Computed values

Q: What does DFT-r2SCAN give for ScHBr2 (P63/mmc)?
A: The unit cell volume (8 atoms) is 161.8 Å³.

Q: What does PBE+D3 give for Sr$_2$Zn$_4$TlIn (No. 166)?
A: The unit cell volume (hexagonal axes) is 558.8 Å³ and the number of formula units Z is 3.

Task: estimate the DFT-PBE result for ZrFe$_2$Si$_2$ (No. 139).
Answer: unit cell volume 138.0 Å³ and number of formula units Z 2

Q: What does DFT-r2SCAN give for Sb$_2$S$_3$ (No. 11)?
A: The unit cell volume (Z = 2) is 284.9 Å³.